[DFT-r2SCAN] PdRh₄V₅ (P4/mmm, no. 123): hull distance = 50 meV atom⁻¹, atomisation energy per atom = 5.29 eV atom⁻¹, DOS at E_F = 0.90 per eV per atom, bare Sommerfeld coefficient = 21.2 mJ/(mol K²), crystallographic density D_x = 9.45 g/cm^3
[DFT-r2SCAN] D023-ZrGa3 (I4/mmm): C_V,m at 50 K = 30.0 J/(mol K), C_V,m at 100 K = 67.2 J/(mol K), C_V,m at 200 K = 89.6 J/(mol K), C_V,m at 298 K = 94.8 J/(mol K), C_V,m at 600 K = 98.4 J/(mol K), C_V,m at 1000 K = 99.2 J/(mol K)
[DFT-r2SCAN] Fe3Pt4Cu2 (C2/m): hull distance = 28 meV atom⁻¹, atomisation energy per atom = 5.22 eV atom⁻¹, DOS at E_F = 0.39 per eV per atom, bare Sommerfeld coefficient = 8.28 mJ/(mol K²), crystallographic density D_x = 14.57 g/cm^3, SOC-corrected formation energy = -0.257 eV atom⁻¹
[DFT-r2SCAN] BrGdMoO₄ (P1̄, no. 2): C_V,m at 50 K = 41.3 J/(mol K), C_V,m at 100 K = 82.6 J/(mol K), C_V,m at 200 K = 121.1 J/(mol K), C_V,m at 298 K = 139.3 J/(mol K), C_V,m at 600 K = 161.7 J/(mol K), C_V,m at 1000 K = 169.4 J/(mol K)